With r2SCAN, we obtain for Cu a root-mean-square Fermi velocity of 1.15 ×10⁶ m/s, an ω_log of 19 meV, a coupling-weighted RMS phonon energy of 21 meV, a λ⟨ω²⟩ of 55 meV², a median phonon energy weighted by α²F(ω)/ω of 20 meV and a phonon cutoff energy of 32 meV. Calculations on cubic CuInSn (space group F4̄3m) with PBEsol with spin–orbit coupling yield a root-mean-square Fermi velocity of 1.15 ×10⁶ m/s, an ω_log of 11 meV, a coupling-weighted RMS phonon energy of 13 meV, a λ⟨ω²⟩ of 64 meV², a median phonon energy weighted by α²F(ω)/ω of 12 meV and a phonon cutoff energy of 22 meV. With r2SCAN, we obtain for cubic Ti₃TaC₄ (space group Pm3̄m) a root-mean-square Fermi velocity of 0.72 ×10⁶ m/s, an ω_log of 42 meV, a coupling-weighted RMS phonon energy of 54 meV, a λ⟨ω²⟩ of 1100 meV², a median phonon energy weighted by α²F(ω)/ω of 41 meV and a phonon cutoff energy of 100 meV. With r2SCAN, we obtain for La2NiSb4 (space group P-4m2) a root-mean-square Fermi velocity of 0.52 ×10⁶ m/s, an ω_log of 11 meV, a coupling-weighted RMS phonon energy of 13 meV, a λ⟨ω²⟩ of 68 meV², a median phonon energy weighted by α²F(ω)/ω of 12 meV and a phonon cutoff energy of 29 meV.